We ran rev-vdW-DF2 on VW3S4Te4 (space group Pm, no. 6) and found that its unit cell volume is 260.9 Å³, its number of atoms in the cell is 12 and its volume per atom is 21.74 Å³.

When AlZr5C6 (space group C2/m, no. 12) is calculated with r2SCAN, the unit cell volume (Z = 2) is 304.3 Å³ and the volume per atom is 12.68 Å³.